Computed values

Zn2Si (space group P-3m1) was studied in MACE-MPA-0 (machine-learned potential) (remark: doubtful: it relaxed to a cell whose proportions differ from the given one's by over 8%; without LO-TO splitting), where its highest Γ-point phonon frequency equals 123 cm-1.